Calculated properties

AgIn5Se8 [P-42m] / a model fitted to full electron-phonon transport (PBEsol, on bands fitted to HSE06's, with spin-orbit coupling) / peak directionally averaged thermoelectric power factor for holes, predicted by a model fit to full matrix elements 6.9 μW/(cm K²)
monoclinic Be5Te4S [P21, #4] / a model fitted to full electron-phonon transport (PBEsol, on bands fitted to HSE06's, with spin-orbit coupling) / peak directionally averaged thermoelectric power factor for holes, predicted by a model fit to full matrix elements 18 μW/(cm K²)
orthorhombic Be2AsN3 [Imm2, #44], carriers: holes / a model fitted to full electron-phonon transport (PBEsol, on bands fitted to HSE06's) (remark: not converged) / peak directionally averaged thermoelectric power factor for holes, predicted by a model fit to full matrix elements 50 μW/(cm K²)